Computed values

When AgBaTeF (space group P4/nmm) is calculated with MPB, on r²SCAN with the gap of HSE06, the minimum center-to-center spacing of two waveguides at a wavelength of 633 nm is 671 nm.